Simulation summary

Crystal, Symmetry, Case, Functional, 300 K emission peak width (FWHM) for capture of a CBM electron by the 0 charge state [eV]
BaSr2AlO4F, I4/mcm, S on F's site, r²SCAN with HSE06 band edges, 0.52